Computed values

We ran PBE+U on BaPbTi2O6 (space group I4mm) and found that its cell volume V (Z = 2) is 261.0 Å³. We ran DFT (r2SCAN) on CrNiIr (space group P21/m) and found that its cell volume V is 74.34 Å³ and its number of formula units Z is 2. When Tl<sub>3</sub>CuNb<sub>2</sub>Se<sub>12</sub> (space group P2<sub>1</sub>/c) is calculated with vdW-DF2, the cell volume V is 2218 Å³, the number of atoms in the cell is 72 and the volume per atom is 30.81 Å³. When gamma-titanium monoaluminide (space group P4/mmm) is calculated with DFT (LDA), the cell volume V (Z = 1) is 30.64 Å³. We ran PET-OMat-S (machine-learned potential) on RuCu<sub>3</sub>Al<sub>5</sub> (space group I-4m2) and found that its cell volume V is 283.1 Å³ and its number of atoms in the cell is 18. When LuCu<sub>3</sub>P<sub>2</sub> (space group P-3m1) is calculated with hybrid DFT (HSE06), the cell volume V is 88.53 Å³, the number of formula units Z is 1 and the volume per atom is 14.76 Å³. When Sc<sub>4</sub>BBi<sub>2</sub> (space group I4/mmm) is calculated with DFT (r2SCAN), the cell volume V (14 atoms) is 320.4 Å³ and the volume per atom is 22.89 Å³. When Ba26YO26N (space group P-3m1) is calculated with r2SCAN0, the cell volume V (Z = 1) is 1123 Å³. We ran PW91 on CaMgS<sub>2</sub> (space group R-3m) and found that its cell volume V (hexagonal axes) is 245.5 Å³ and its number of atoms in the cell is 12. We ran r2SCAN+rVV10 on KUS<sub>2</sub> (space group R-3m) and found that its cell volume V (hexagonal axes) is 318.1 Å³, its number of formula units Z is 3 and its volume per atom is 26.51 Å³. When Sc2AsS (space group R-3m) is calculated with DFT (r2SCAN), the cell volume V (hexagonal axes) is 229.6 Å³, the number of formula units Z is 3 and the volume per atom is 19.13 Å³. We ran DFT (PBEsol) on ordered In<sub>0.75</sub>Al<sub>0.25</sub>N (space group C2/m) and found that its cell volume V is 370.4 Å³ and its number of atoms in the cell is 32. We ran MACE-MPA-0 (machine-learned potential) on TaAu<sub>3</sub> (space group P-6m2) and found that its cell volume V (Z = 1) is 72.10 Å³. When SiSn (space group I-4m2) is calculated with DFT (r2SCAN), the cell volume V is 86.31 Å³ and the number of formula units Z is 2. We ran hybrid DFT (HSE06) on Mg<sub>3</sub>Al<sub>2</sub>Se<sub>6</sub> (space group R-3m) and found that its cell volume V (hexagonal axes) is 779.5 Å³ and its number of atoms in the cell is 33. We ran hybrid DFT (HSE06) on Cu<sub>2</sub>SiSe<sub>3</sub> (space group Cmc2<sub>1</sub>) and found that its cell volume V is 506.6 Å³, its number of formula units Z is 4 and its volume per atom is 21.11 Å³. We ran PET-MAD-S 1.6 (machine-learned potential) on rock salt zirconium(III) nitride and found that its cell volume V is 97.31 Å³ and its number of atoms in the cell is 8. When CaMg2Se3 (space group Immm) is calculated with hybrid DFT (HSE06), the cell volume V is 268.0 Å³, the number of atoms in the cell is 12 and the volume per atom is 22.33 Å³. When ZrCuSi (space group P63/mmc) is calculated with DFT (PBEsol), the cell volume V (Z = 2) is 92.52 Å³ and the volume per atom is 15.42 Å³. When KPt<sub>6</sub>AgB<sub>2</sub> (space group P6/mmm) is calculated with DFT (r2SCAN), the cell volume V is 151.2 Å³ and the number of atoms in the cell is 10. We ran MS-B86bl on LiBeAs (space group P4/nmm) and found that its cell volume V (Z = 2) is 88.12 Å³ and its volume per atom is 14.69 Å³. When Sc<sub>2</sub>Mn<sub>3</sub>RhSi<sub>4</sub> (space group P-4m2) is calculated with DFT (r2SCAN), the cell volume V (Z = 1) is 149.8 Å³. We ran DFT (r2SCAN) on Ti<sub>2</sub>Pd<sub>2</sub>InGa (space group P-6m2) and found that its cell volume V (6 atoms) is 98.16 Å³ and its volume per atom is 16.36 Å³. When RhCu<sub>2</sub>In (space group I-4m2) is calculated with DFT (PBEsol), the cell volume V is 112.0 Å³ and the number of formula units Z is 2.